- hexagonal NaY2Al7C7 (P63/mmc), interstitial helium atom (He_i): r²SCAN binding energy of an extra helium atom to the host lattice -1.12 eV, volume change on inserting one He atom 7.5 Å3, difference in total cell magnetic moment (with minus without one interstitial He atom) 0.00 μ_B